Calculations on a (010)-oriented triclinic NaCuZr2F11 surface [P-1, No. 2] (half a layer of CuF2 termination above F, from the bulk band edges) with DFT-r2SCAN yield a surface ionization energy of 7.7 eV.
With DFT-r2SCAN, we obtain for tetragonal VFe5 [P4/mmm, No. 123] a log moment slope with log volume of 1.01 and a hydrostatic bulk modulus of 157 GPa.
Calculations on monoclinic Ca2PtIrO6 [C2/m, No. 12] with DFT-HSE06 yield a sizes of the largest moments within atomic spheres (Ir) of 0.49 μB.
With HISS, we obtain for the (010) facet of bowieite (Rh2S3) (t_film = 6.0 Å) (remark: doubtful: it includes the strain energy of another functional's geometry) a surface energy of 1.4 J/m².